Cs2BaCeF8 in I-4m2 was studied in DFT (r2SCAN), where its energy above hull equals 29 meV/atom, its cohesive energy equals 4.93 eV/atom and its density equals 4.75 g/cm³.